Compound, Symmetry, Theory, Result
NiAu4Zn5, P4/mmm, r²SCAN, width of hyperbolic range 0.00 eV; mean interband ε2 from 800 to 2500 nm 23
TlSr₂YBr₈, P2/m, r2SCAN + SOC, valence spin splitting 0.00 meV; valence spin splitting coefficient α 0.00 eV Å; conduction spin splitting 0.00 meV; conduction spin splitting coefficient α 0.00 eV Å
MgGeAs₂ (001) covered by TiN (100), -, r2SCAN+rVV10, shortest distance across 2.29 Å; interface dipole -2.49 eV
AgBiP2Se6, R-3, r2SCAN+rVV10, energy above hull 0.0 meV/atom; cohesive energy 3.14 eV/atom; density 5.52 g/cm³; formation energy with spin-orbit coupling -0.210 eV/atom